{"formula": "Tl2CoF4 (K2MgF4 type, I4/mmm, 14 atoms per cell)", "source": "experimental", "volume of the conventional unit cell": "237 Å³, or 16.93 Å³ per atom"}